{"formula": "C₂N₄S₂", "sg": "P2₁/c, No. 14", "xc": "r2SCAN+D4", "cell volume [Å³]": 262.9, "number of atoms in the cell": 16}
{"formula": "Ga₂S (gallium sulfide)", "sg": "P-3m1, No. 164", "xc": "r2SCAN+rVV10", "volume of the unit cell [Å³]": 55.08, "number of formula units Z": 1}
{"formula": "CoMnV₂O₇ (cobalt manganese vanadium oxide)", "sg": "C2, No. 5", "xc": "PBEsol", "unit-cell volume (Z = 2) [Å³]": 257.5, "volume per atom [Å³]": 11.71}
{"formula": "CaTiSiGeO₇", "sg": "P1, No. 1", "xc": "r2SCAN", "unit cell volume [Å³]": 131.9, "number of atoms in the cell": 11}
{"formula": "NaCl-type SrTe", "xc": "PBE", "unit cell volume (8 atoms) [Å³]": 301.4}
{"formula": "Cu2Pd5", "sg": "C2/m", "xc": "MACE-MPA-0 (machine-learned potential)", "cell volume V (14 atoms) [Å³]": 204.4}
{"formula": "TiNbO₄ (titanium niobium oxide)", "sg": "I-4m2, No. 119", "xc": "PBE", "cell volume (12 atoms) [Å³]": 151.4}
{"formula": "Ti₂Au₂C (titanium gold carbide)", "sg": "R-3m, No. 166", "xc": "r2SCAN", "unit cell volume (hexagonal axes, Z = 3) [Å³]": 220.4}
{"formula": "YCu₃O₄ (yttrium copper oxide)", "sg": "Pm-3n, No. 223", "xc": "r2SCAN", "unit cell volume (16 atoms) [Å³]": 175.2}
{"formula": "ZrTi3O8", "sg": "Cm", "xc": "CHGNet 0.3.0 (machine-learned potential)", "unit cell volume [Å³]": 312.3, "number of atoms in the cell": 24}
{"formula": "intermetallic Hf₅Co₃", "sg": "P4/mmm, No. 123", "xc": "PBEsol", "unit cell volume (8 atoms) [Å³]": 132.4}
{"formula": "UPSe", "sg": "P4/nmm, No. 129", "xc": "PBE", "cell volume [Å³]": 125.6, "number of atoms in the cell": 6}
{"formula": "Sr2Ag5Ga2", "sg": "P4/mmm", "xc": "r2SCAN", "volume of the conventional unit cell (Z = 1) [Å³]": 200.3, "volume per atom [Å³]": 22.26}
{"formula": "SnSiS4", "sg": "P-3m1", "xc": "PBE", "unit cell volume [Å³]": 593.9, "number of atoms in the cell": 12}
{"formula": "intermetallic LaNi₄Co", "sg": "Cmmm, No. 65", "xc": "MACE-MPA-0 (machine-learned potential)", "unit cell volume (12 atoms) [Å³]": 173.2}
{"formula": "ZnGePAs", "sg": "Cc", "xc": "PBEsol", "volume of the conventional unit cell (16 atoms) [Å³]": 336.7}
{"formula": "intermetallic Co₂Ag₃Cu₁₁", "sg": "P3m1, No. 156", "xc": "MACE-MPA-0 (machine-learned potential)", "cell volume V [Å³]": 211.3, "number of formula units Z": 1}
{"formula": "PbCdSe₂ (lead cadmium selenide)", "sg": "R3m, No. 160", "xc": "rev-vdW-DF2", "conventional cell volume (hexagonal axes, Z = 3) [Å³]": 364.1, "volume per atom [Å³]": 30.34}
{"formula": "Be4SeS3", "sg": "Amm2", "xc": "PBEsol", "cell volume V [Å³]": 248.2, "number of formula units Z": 2, "volume per atom [Å³]": 15.51}
{"formula": "Mn₅Fe₂S₈ (manganese iron sulfide)", "sg": "I4/mmm, No. 139", "xc": "r2SCAN", "unit cell volume [Å³]": 519.6, "number of atoms in the cell": 30}
{"formula": "BaIr₂BeB (barium iridium beryllium boride)", "sg": "I4mm, No. 107", "xc": "r2SCAN", "cell volume (Z = 2) [Å³]": 187.0}
{"formula": "Sn₂CSi₂", "sg": "R3m, No. 160", "xc": "r2SCAN", "volume of the conventional unit cell (hexagonal axes, 30 atoms) [Å³]": 647.4}
{"formula": "UCo₆Ge₆ (uranium cobalt germanide)", "sg": "P6/mmm, No. 191", "xc": "SevenNet-l3i5 (machine-learned potential)", "volume of the unit cell (Z = 1) [Å³]": 181.6, "volume per atom [Å³]": 13.97}
{"formula": "AlBP2", "sg": "Pmma", "xc": "LDA", "unit-cell volume [Å³]": 145.5, "number of atoms in the cell": 8, "volume per atom [Å³]": 18.19}
{"formula": "BiInTe₂ (bismuth indium telluride)", "sg": "R-3m, No. 166", "xc": "r2SCAN+rVV10", "volume of the conventional unit cell (hexagonal axes, Z = 3) [Å³]": 393.6, "volume per atom [Å³]": 32.80}
{"formula": "Sr₂(SeO₄)₂·H₂O", "sg": "P3₁21, No. 152", "xc": "r2SCAN", "cell volume V (Z = 3) [Å³]": 648.0, "volume per atom [Å³]": 14.40}
{"formula": "KLaZr₂O₆ (potassium lanthanum zirconium oxide)", "sg": "Imm2, No. 44", "xc": "PBEsol", "volume of the conventional unit cell (Z = 2) [Å³]": 275.2}
{"formula": "CoCrF₅ (cobalt chromium fluoride)", "sg": "Cmcm, No. 63", "xc": "PBE+U", "unit cell volume [Å³]": 371.0, "number of atoms in the cell": 28}
{"formula": "AlGaP₂ (aluminum gallium phosphide)", "sg": "P-4m2, No. 115", "xc": "PBE", "unit cell volume [Å³]": 84.45, "number of formula units Z": 1}
{"formula": "InGaO₃ II", "xc": "r2SCAN", "conventional cell volume [Å³]": 115.0, "number of formula units Z": 2, "volume per atom [Å³]": 11.50}
{"formula": "Zr₂TiN₄ (zirconium titanium nitride)", "sg": "Pnma, No. 62", "xc": "r2SCAN", "unit cell volume [Å³]": 323.1, "number of atoms in the cell": 28, "volume per atom [Å³]": 11.54}
{"formula": "SrBi₂O₄ (strontium bismuth oxide)", "sg": "C2/m, No. 12", "xc": "PET-OMAD-S+D3(BJ) (machine-learned potential)", "unit cell volume (Z = 4) [Å³]": 461.8}